{"compound": "GdAlO3 perovskite", "method": "vdW-DF-cx", "remark": "in its own antiferromagnetic order", "net magnetic moment μ [μB per atom]": 0.0}
{"compound": "hexagonal KZn4SbO7", "space_group": "#186", "system": "at T = 600 K", "method": "r2SCAN", "a-axis lattice thermal conductivity of a single 100 nm grain [W/(m K)]": 2.1, "grain-interior phonon thermal conductivity parallel to b at 100 nm grain size [W/(m K)]": 2.1, "intragrain lattice thermal conductivity along c for a grain size of 100 nm [W/(m K)]": 1.8}
{"compound": "orthorhombic K2S3", "space_group": "#36", "method": "r²SCAN + spin-orbit coupling", "Seebeck coefficient S of the undoped material at 900 K [uV/K]": -798}
{"compound": "orthorhombic TiRh3Ga2", "space_group": "#65", "method": "r2SCAN", "Ti 3d electron count per atom (filled states)": 2.7, "centre of gravity of the occupied Ti 3d states with respect to the Fermi energy [eV]": -3.18, "Rh 4d electron count per atom (filled states)": 8.4, "centre of gravity of the occupied Rh 4d states with respect to the Fermi energy [eV]": -3.32, "Ga 4s electron count per atom (filled states)": 1.0, "centre of gravity of the occupied Ga 4s states with respect to the Fermi energy [eV]": -8.06}
{"compound": "rutile MgF2", "space_group": "#136", "system": "Vac_F center, at the chemical potential limit most favorable to the defect", "method": "r²SCAN with HSE06 band edges", "charge-state +1 formation energy (EF at the VB maximum) [eV]": -5.43, "charge-state 0 formation energy (EF at the VB maximum) [eV]": 1.54, "charge-state -1 formation energy (EF at the VB maximum) [eV]": 9.84}
{"compound": "LiZn(111)/BaO2H2(001) interface", "method": "r²SCAN+rVV10", "minimum interfacial distance [Å]": 1.88, "interfacial dipole energy [eV]": 1.92}
{"compound": "cubic SrMgNiH4", "space_group": "#198", "method": "r2SCAN", "lattice vibrational free energy at 50 K [meV per atom]": 116, "lattice vibrational free energy at 100 K [meV per atom]": 114, "lattice vibrational free energy at 200 K [meV per atom]": 106, "lattice vibrational free energy at 298 K [meV per atom]": 92, "lattice vibrational free energy at 600 K [meV per atom]": 20, "lattice vibrational free energy at 1000 K [meV per atom]": -122}
{"compound": "Pu2VCl8", "space_group": "C2/m", "method": "r²SCAN+U+rVV10", "dNN(V–Cl) [Å]": 2.49, "dNN(Pu–Cl) [Å]": 2.70}